Calculated properties

## a-SiAlMgBON (26.1 at.% Si, 6.4 at.% Al, 5.6 at.% Mg, 4.7 at.% B, 22.3 at.% O and 34.9 at.% N)
r2SCAN+rVV10 results
remark: a learned potential made the glass
harmonic specific heat at 100 K: 0.211 J/g·K
harmonic specific heat at 150 K: 0.374 J/g·K
harmonic specific heat at 200 K: 0.519 J/g·K
harmonic specific heat at 250 K: 0.643 J/g·K
harmonic specific heat at room temperature: 0.747 J/g·K
harmonic specific heat at 400 K: 0.902 J/g·K

## non-crystalline (ZrO$_{2}$)$_{0.757}$(Lu$_{2}$O$_{3}$)$_{0.107}$(La$_{2}$O$_{3}$)$_{0.077}$(HfO$_{2}$)$_{0.059}$
r2SCAN+rVV10 results
remark: a learned potential made the glass
harmonic specific heat at 500 K: 0.439 J/g·K
harmonic specific heat at 600 K: 0.452 J/g·K

## non-crystalline B$_{70}$N$_{30}$ (2.633 g/cc)
r2SCAN+rVV10 results
remark: a learned potential made the glass
harmonic specific heat at 500 K: 1.48 J/g·K
harmonic specific heat at 600 K: 1.63 J/g·K

## non-crystalline (ZnO)$_{0.56}$(SiO$_{2}$)$_{0.3}$(SnO$_{2}$)$_{0.14}$
r2SCAN+rVV10 results
remark: a learned potential made the glass
harmonic specific heat at 500 K: 0.621 J/g·K
harmonic specific heat at 600 K: 0.647 J/g·K

## non-crystalline In$_{17}$Sb$_{12}$Te$_{63}$Se$_{8}$ (at.%)
r2SCAN+rVV10 results
remark: a learned potential made the glass
harmonic specific heat at 500 K: 0.205 J/g·K
harmonic specific heat at 600 K: 0.205 J/g·K

## non-crystalline (Al$_{2}$O$_{3}$)$_{0.411}$(SiO$_{2}$)$_{0.45}$(B$_{2}$O$_{3}$)$_{0.14}$
r2SCAN+rVV10 results
remark: a learned potential made the glass
harmonic specific heat at 500 K: 1.03 J/g·K
harmonic specific heat at 600 K: 1.10 J/g·K

## non-crystalline As$_{48}$Sb$_{14}$Se$_{38}$ (at.%)
r2SCAN+rVV10 results
remark: a learned potential made the glass
harmonic specific heat at 100 K: 0.213 J/g·K
harmonic specific heat at 150 K: 0.253 J/g·K
harmonic specific heat at 200 K: 0.271 J/g·K
harmonic specific heat at 250 K: 0.281 J/g·K
harmonic specific heat at room temperature: 0.287 J/g·K
harmonic specific heat at 400 K: 0.293 J/g·K

## a-Co$_{66}$Fe$_{22}$B$_{12}$ (at.%)
DFT-r2SCAN results
remark: a learned potential made the glass
harmonic specific heat at 500 K: 0.454 J/g·K
harmonic specific heat at 600 K: 0.460 J/g·K

## amorphous Hf54Al46 oxynitride with 50% N
r2SCAN+rVV10 results
remark: a learned potential made the glass
harmonic specific heat at 100 K: 0.124 J/g·K
harmonic specific heat at 150 K: 0.190 J/g·K
harmonic specific heat at 200 K: 0.247 J/g·K
harmonic specific heat at 250 K: 0.292 J/g·K
harmonic specific heat at room temperature: 0.327 J/g·K
harmonic specific heat at 400 K: 0.373 J/g·K

## a-Ni$_{44}$Au$_{31}$B$_{18}$P$_{7}$ (at.%)
DFT-r2SCAN results
remark: a learned potential made the glass
harmonic specific heat at 100 K: 0.153 J/g·K
harmonic specific heat at 150 K: 0.193 J/g·K
harmonic specific heat at 200 K: 0.217 J/g·K
harmonic specific heat at 250 K: 0.232 J/g·K
harmonic specific heat at room temperature: 0.242 J/g·K
harmonic specific heat at 400 K: 0.254 J/g·K

## amorphous Zn43Sn40Hf17 oxide
r2SCAN+rVV10 results
remark: a learned potential made the glass
harmonic specific heat at 500 K: 0.441 J/g·K
harmonic specific heat at 600 K: 0.455 J/g·K

## non-crystalline (Al$_{2}$O$_{3}$)$_{0.246}$(BaO)$_{0.435}$(La$_{2}$O$_{3}$)$_{0.203}$(SiO$_{2}$)$_{0.116}$
r2SCAN+rVV10 results
remark: a learned potential made the glass
harmonic specific heat at 100 K: 0.195 J/g·K
harmonic specific heat at 150 K: 0.270 J/g·K
harmonic specific heat at 200 K: 0.325 J/g·K
harmonic specific heat at 250 K: 0.367 J/g·K
harmonic specific heat at room temperature: 0.398 J/g·K
harmonic specific heat at 400 K: 0.440 J/g·K